Simulation summary

crystal, theory, remark, second-harmonic generation coefficient d33 [pm/V], second-harmonic generation coefficient d31 [pm/V], second-harmonic generation coefficient d22 [pm/V]
lithium niobate-type magnesium metatitanate, r2SCAN, signs depend on the cell's orientation, -22.2, -4.11, 2.79